| formula | space group | method | permittivity at 633 nm (ε1) | permittivity at 633 nm (ε2) |
|---|---|---|---|---|
| PdMg<sub>2</sub>Sr | Cmcm | r2SCAN meta-GGA | -10 | 7.7 |
| U<sub>2</sub>MnN<sub>3</sub> | Immm | r2SCAN meta-GGA | 3.9 | 10 |
| GaAu<sub>6</sub>Y | C2/m | r2SCAN meta-GGA | -14 | 20 |
| PdPtCu4 | Cmcm | r2SCAN meta-GGA | -9.4 | 20 |
| GaCrTi<sub>2</sub> | P4/mmm | r2SCAN meta-GGA | 14 | 22 |
| Sn<sub>4</sub>Ag<sub>2</sub>Ca<sub>3</sub> | C2/m | r2SCAN meta-GGA | 10 | 16 |
| CaLa2Ni | Cmcm | r2SCAN meta-GGA | -2.7 | 19 |
| PdIr<sub>2</sub>Rh<sub>4</sub> | R-3m | r2SCAN meta-GGA | -35 | 33 |